Computed values

Q: What does r2SCAN give for interstitial He in Ti₆C₂N [P4₂/mnm]?
A: The single-atom helium binding energy in the host is -2.39 eV, the volume change on inserting one He atom is 2.5 Å^3 and the total magnetic moment of the cell with one extra He atom relative to the pristine cell is 0.00 Bohr magnetons.

Task: estimate the r2SCAN result for RbAgSeO₄ [P6₃].
Answer: NN Se–O separation 1.64 Å, NN Ag–O separation 2.30 Å and NN Rb–O separation 2.95 Å

Q: What does r2SCAN and r2SCAN+rVV10 give for Ag2SiTe3 [Cmc21] (remark: signs depend on the cell's orientation)?
A: The optical-phonon contribution to the Pockels tensor element r33 is -0.72 pm/V, the optical-phonon contribution to the Pockels tensor element r51 is 0.93 pm/V, the optical-phonon contribution to the Pockels tensor element r13 is 0.22 pm/V, the optical-phonon contribution to the Pockels tensor element r23 is 0.56 pm/V and the optical-phonon contribution to the Pockels tensor element r42 is 0.79 pm/V.

Q: What does PBEsol give for rhombohedral diindium trioxide ((112̄0) in-plane biaxial strain of -1.5%) (remark: doubtful)?
A: The ε(0) is 12.8.

Q: What does r2SCAN+rVV10 give for C₆H₈BaN₆O₈ [P1̄]?
A: The Pugh ratio (K/G) is 2.91, the longitudinal sound velocity v_L is 4.21 km/s, the transverse acoustic velocity is 2.04 km/s, the average speed of sound is 2.30 km/s, the Debye temperature θ_D is 322 K and the minimum lattice thermal conductivity is 1.0 W m-1 K-1.

Task: estimate the r2SCAN+SOC result for TaMn intermetallic [Pm3̄m].
Answer: DOS within ~0.2 eV of E_F 0.225 states/eV per atom

Q: What does r2SCAN give for Pd₁₂GeBi₃ [P4/mmm]?
A: The average imaginary part of the interband relative permittivity (800–2500 nm) is 29.

Q: What does r2SCAN give for the copper magnesium vanadium oxide CuMg₂V₂O₈ [P2₁/c]?
A: The size of the Mg NMR quadrupolar coupling C_Q is 2.96 MHz, the highest pure quadrupole resonance frequency of magnesium is 0.820 MHz, the electric field gradient (EFG) V_zz at vanadium nuclei is 1.21 ×10²¹ V/m², the quadrupole asymmetry parameter for vanadium is 0.97, the size of the V NMR quadrupolar coupling C_Q is 1.52 MHz and the highest pure quadrupole resonance frequency of vanadium is 0.292 MHz.

Q: What does r2SCAN+rVV10 give for La₄AsP₂O [Cmcm]?
A: The optical dielectric constant (real part, 633 nm) is 9.5 and the imaginary relative permittivity (2nk) at 633 nm is 5.5.

Task: estimate the HSE06 result for the (001) surface of barium lanthanum aluminum telluride BaLaAlTe₄ [P2₁/m] (Ba termination above Te, from the bulk band edges).
Answer: surface electron affinity 2.07 eV

Task: estimate the PBE0 result for an O monovacancy complexed with an O monovacancy in alpha-quartz silicon(IV) oxide (remark: v_O–v_O(+4) may not be converged; v_O–v_O(+2) may not be converged).
Answer: ε(2+/4+) − E_v 2.69 eV

Q: What does SevenNet-0 (machine-learned potential) give for Zr₃Si₄C₇ [R3m]?
A: The cell volume per atom is 12.9 Å3/atom.